With DFT-r2SCAN, we obtain for Sc5MgGa4 in P4/mmm, tetragonal a Sc-3d N(EF) per eV per Sc atom of 0.77, a Ga-4s N(EF) per eV per Ga atom of 0.026 and a Ga-4p N(EF) per eV per Ga atom of 0.14.
With DFT-r2SCAN, we obtain for Ag3SeF8 in C222, orthorhombic an Ag-4d N(EF) per eV per Ag atom of 1.30, a Se-4p N(EF) per eV per Se atom of 0.006 and a F-2p N(EF) per eV per F atom of 0.23.
Calculations on TiVPd14 in P4/mmm, tetragonal with DFT-r2SCAN yield a Ti-3d N(EF) per eV per Ti atom of 0.55, a V-3d N(EF) per eV per V atom of 1.86 and a Pd-4d N(EF) per eV per Pd atom of 0.84.
Calculations on Ca2Ni3PtP4 in P-4m2, tetragonal with DFT-r2SCAN yield a Ca-3d N(EF) per eV per Ca atom of 0.20, a Ni-3d N(EF) per eV per Ni atom of 0.65, a Pt-5d N(EF) per eV per Pt atom of 0.58 and a P-3p N(EF) per eV per P atom of 0.34.
Calculations on Sc2Ni3Zn4 in Fmmm, orthorhombic with DFT-r2SCAN yield a Sc-3d N(EF) per eV per Sc atom of 0.62, a Ni-3d N(EF) per eV per Ni atom of 0.39 and a Zn-3d N(EF) per eV per Zn atom of 0.011.
Calculations on CaAu3Sn3 in P21/m, monoclinic with DFT-r2SCAN yield a Ca-3d N(EF) per eV per Ca atom of 0.26, an Au-5d N(EF) per eV per Au atom of 0.059, a Sn-5s N(EF) per eV per Sn atom of 0.077 and a Sn-5p N(EF) per eV per Sn atom of 0.46.
Calculations on HoNiSn2 in Pnma, orthorhombic with DFT-r2SCAN yield a Ho-5d N(EF) per eV per Ho atom of 0.39, a Ni-3d N(EF) per eV per Ni atom of 0.31, a Sn-5s N(EF) per eV per Sn atom of 0.032 and a Sn-5p N(EF) per eV per Sn atom of 0.22.
Calculations on CoNi4Ru in C2/m with DFT-r2SCAN yield a Co-3d N(EF) per eV per Co atom of 0.53, a Ni-3d N(EF) per eV per Ni atom of 0.60 and a Ru-4d N(EF) per eV per Ru atom of 0.72.
With DFT-r2SCAN, we obtain for ScZr2Ni3Al3 in Amm2, orthorhombic a Sc-3d N(EF) per eV per Sc atom of 0.50, a Zr-4d N(EF) per eV per Zr atom of 0.65, a Ni-3d N(EF) per eV per Ni atom of 0.33 and an Al-3p N(EF) per eV per Al atom of 0.33.
With DFT-r2SCAN, we obtain for AgMgSe2 in P4/mmm, tetragonal an Ag-4d N(EF) per eV per Ag atom of 0.22 and a Se-4p N(EF) per eV per Se atom of 0.45.
Calculations on Na2ScPaSe4 in P2/m, monoclinic with DFT-r2SCAN yield a Sc-3d N(EF) per eV per Sc atom of 0.89, a Pa-6d N(EF) per eV per Pa atom of 0.37, a Pa-5f N(EF) per eV per Pa atom of 1.37 and a Se-4p N(EF) per eV per Se atom of 0.042.
With DFT-r2SCAN, we obtain for Sr3Mg2Au4Ga2 in P-3m1, trigonal a Sr-4d N(EF) per eV per Sr atom of 0.48, an Au-5d N(EF) per eV per Au atom of 0.073, a Ga-4s N(EF) per eV per Ga atom of 0.047 and a Ga-4p N(EF) per eV per Ga atom of 1.19.
Calculations on MnCoZn2 in I4/mmm, tetragonal with DFT-r2SCAN yield a Mn-3d N(EF) per eV per Mn atom of 0.27, a Co-3d N(EF) per eV per Co atom of 0.42 and a Zn-3d N(EF) per eV per Zn atom of 0.009.
With DFT-r2SCAN, we obtain for SrYZn2 in P4/mmm, tetragonal a Sr-4d N(EF) per eV per Sr atom of 0.66, an Y-4d N(EF) per eV per Y atom of 1.15 and a Zn-3d N(EF) per eV per Zn atom of 0.010.
Calculations on SrRh4Zn8 in I4/mmm with DFT-r2SCAN yield a Sr-4d N(EF) per eV per Sr atom of 0.44, a Rh-4d N(EF) per eV per Rh atom of 0.44 and a Zn-3d N(EF) per eV per Zn atom of 0.011.
Calculations on NiCu3 in Pm-3m, cubic with DFT-r2SCAN yield a Ni-3d N(EF) per eV per Ni atom of 0.62 and a Cu-3d N(EF) per eV per Cu atom of 0.18.
Calculations on La6NiIr2 in P21/c, monoclinic with DFT-r2SCAN yield a La-5d N(EF) per eV per La atom of 1.10, a La-4f N(EF) per eV per La atom of 0.096, a Ni-3d N(EF) per eV per Ni atom of 0.22 and an Ir-5d N(EF) per eV per Ir atom of 0.21.
Calculations on Sr2Au6GeSi in Pmmn, orthorhombic with DFT-r2SCAN yield a Sr-4d N(EF) per eV per Sr atom of 0.52, an Au-5d N(EF) per eV per Au atom of 0.064, a Ge-4s N(EF) per eV per Ge atom of 0.098, a Ge-4p N(EF) per eV per Ge atom of 0.29 and a Si-3p N(EF) per eV per Si atom of 0.32.
With r2SCAN+U, we obtain for CuMg4O5 in I4/mmm, tetragonal a Cu-3d N(EF) per eV per Cu atom of 0.36 and an O-2p N(EF) per eV per O atom of 0.040.
With DFT-r2SCAN, we obtain for SrMg2Ag3 in P6/mmm, hexagonal a Sr-4d N(EF) per eV per Sr atom of 0.71 and an Ag-4d N(EF) per eV per Ag atom of 0.033.
Calculations on K2AgSnBr6 in I4/m with r2SCAN+rVV10 yield an Ag-4d N(EF) per eV per Ag atom of 0.11, a Sn-5s N(EF) per eV per Sn atom of 0.51, a Sn-5p N(EF) per eV per Sn atom of 0.027 and a Br-4p N(EF) per eV per Br atom of 0.16.
With DFT-r2SCAN, we obtain for Y3Al4 in Cmcm an Y-4d N(EF) per eV per Y atom of 1.03 and an Al-3p N(EF) per eV per Al atom of 0.35.
With DFT-r2SCAN, we obtain for La2FeRuAs2O2 in P-4m2, tetragonal an O-2p N(EF) per eV per O atom of 0.005.
Calculations on HfRhPtCu in Pmmm, orthorhombic with DFT-r2SCAN yield a Hf-5d N(EF) per eV per Hf atom of 0.17, a Rh-4d N(EF) per eV per Rh atom of 0.051, a Pt-5d N(EF) per eV per Pt atom of 0.053 and a Cu-3d N(EF) per eV per Cu atom of 0.066.
With DFT-r2SCAN, we obtain for MgZrRhCu in F-43m, cubic a Zr-4d N(EF) per eV per Zr atom of 1.14, a Rh-4d N(EF) per eV per Rh atom of 0.58 and a Cu-3d N(EF) per eV per Cu atom of 0.16.
Calculations on Mg3RhPd2Ga3 in P-62m, hexagonal with DFT-r2SCAN yield a Rh-4d N(EF) per eV per Rh atom of 0.69, a Pd-4d N(EF) per eV per Pd atom of 0.15, a Ga-4s N(EF) per eV per Ga atom of 0.075 and a Ga-4p N(EF) per eV per Ga atom of 0.45.
With DFT-r2SCAN, we obtain for Ca8CuZn2 in C2/m, monoclinic a Ca-3d N(EF) per eV per Ca atom of 0.71, a Cu-3d N(EF) per eV per Cu atom of 0.040 and a Zn-3d N(EF) per eV per Zn atom of 0.004.
Calculations on RuIr6Cu in P4/mmm, tetragonal with DFT-r2SCAN yield a Ru-4d N(EF) per eV per Ru atom of 0.95, an Ir-5d N(EF) per eV per Ir atom of 1.02 and a Cu-3d N(EF) per eV per Cu atom of 0.65.
Calculations on Nb2Ni3Si in P63/mmc with DFT-r2SCAN yield a Nb-4d N(EF) per eV per Nb atom of 0.82, a Ni-3d N(EF) per eV per Ni atom of 0.41 and a Si-3p N(EF) per eV per Si atom of 0.19.
With DFT-r2SCAN, we obtain for TaFeGa in Imma, orthorhombic a Ta-5d N(EF) per eV per Ta atom of 0.61, a Fe-3d N(EF) per eV per Fe atom of 0.53, a Ga-4s N(EF) per eV per Ga atom of 0.012 and a Ga-4p N(EF) per eV per Ga atom of 0.089.
With DFT-r2SCAN, we obtain for MgHf3Fe8 in R3m, rhombohedral a Hf-5d N(EF) per eV per Hf atom of 0.49 and a Fe-3d N(EF) per eV per Fe atom of 0.52.
With DFT-r2SCAN, we obtain for Fe3NiAs4 in Pm, monoclinic a Fe-3d N(EF) per eV per Fe atom of 0.32, a Ni-3d N(EF) per eV per Ni atom of 0.24, an As-4s N(EF) per eV per As atom of 0.028 and an As-4p N(EF) per eV per As atom of 0.11.